DFT (LDA) run on wurtzite ZnSe (space group P6₃mc) finished: cell volume = 87.30 Å³, number of formula units Z = 2
DFT-PBE run on orthorhombic SnO (space group Pbca) finished: cell volume (16 atoms) = 356.8 Å³
CHGNet 0.3.0 (machine-learned potential) run on cubic CdLiCl₃ (space group Pm-3m) finished: cell volume = 143.7 Å³, number of atoms in the cell = 5
r2SCAN+rVV10 run on monoclinic Mo₂V₂LiNaO₁₂ (space group Cm) finished: cell volume = 431.3 Å³, number of formula units Z = 2
DFT-r2SCAN run on hexagonal Mo₅W₂N₇ (space group P-6m2) finished: cell volume = 142.4 Å³, number of atoms in the cell = 14
DFT-PBEsol run on rhombohedral SnAg₆Rb₂Ge (space group R3m) finished: cell volume (hexagonal axes) = 775.8 Å³, number of atoms in the cell = 30
DFT (LDA) run on rhombohedral NiRu (space group R-3m) finished: cell volume (hexagonal axes, Z = 3) = 70.61 Å³
PET-MAD-S 1.6 (machine-learned potential) run on monoclinic Nb₃Ta₂CN₄ (space group Cm) finished: cell volume = 219.8 Å³, number of formula units Z = 2
DFT-r2SCAN run on monoclinic HgNa₂F₄ (space group C2/m) finished: cell volume = 206.6 Å³, number of atoms in the cell = 14, volume per atom = 14.75 Å³
revPBE run on monoclinic EuKGeS₄ (space group P2₁) finished: cell volume (14 atoms) = 407.8 Å³, volume per atom = 29.13 Å³
MACE-MPA-0+D3(BJ) (machine-learned potential) run on trigonal Ti₂ZrSrBa₂O₉ (space group P-3m1) finished: cell volume (15 atoms) = 199.8 Å³
DFT-PBEsol run on tetragonal Pt₂Fe (space group I4/mmm) finished: cell volume (6 atoms) = 83.70 Å³
r2SCAN+rVV10 run on HfSnS3 (space group R-3) finished: cell volume (hexagonal axes) = 725.4 Å³, number of atoms in the cell = 30
DFT-r2SCAN run on monoclinic Li₃N₃Br₂ (space group C2/m) finished: cell volume = 285.6 Å³, number of atoms in the cell = 16
DFT (LDA) run on cubic PbCsBr₃ finished: cell volume (5 atoms) = 192.9 Å³
PET-MAD-S 1.6 (machine-learned potential) run on rhombohedral SnSi₄C₅ (space group R3m) finished: cell volume (hexagonal axes) = 344.3 Å³, number of formula units Z = 3
r2SCAN+rVV10 run on orthorhombic SnRe₃As₃P₃ (space group Fmm2) finished: cell volume = 1299 Å³, number of formula units Z = 8
DFT-r2SCAN run on tetragonal AlCuNi₂ (space group I4/mmm) finished: cell volume = 89.76 Å³, number of formula units Z = 2
PBE0 run on triclinic Ba₃Si₆O₆C₃N₁₀ (space group P1) finished: cell volume = 423.1 Å³, number of atoms in the cell = 28, volume per atom = 15.11 Å³
SevenNet-l3i5 (machine-learned potential) run on kyanite (Al₂SiO₅) finished: cell volume (32 atoms) = 303.3 Å³
r2SCAN+rVV10 run on rhombohedral MoMnCl₆ (space group R-3) finished: cell volume (hexagonal axes) = 531.4 Å³, number of formula units Z = 3, volume per atom = 22.14 Å³
DFT-PBEsol run on tetragonal Zn₂CdCaTe₄ (space group P-4m2) finished: cell volume = 262.5 Å³, number of atoms in the cell = 8, volume per atom = 32.81 Å³
PET-OMAD-S (machine-learned potential) run on tetragonal Al₇AuCa₂ (space group P4mm) finished: cell volume = 202.4 Å³, number of formula units Z = 1
r2SCAN+rVV10 run on FeHfZrS5 (space group P2/c) finished: cell volume (32 atoms) = 693.1 Å³, volume per atom = 21.66 Å³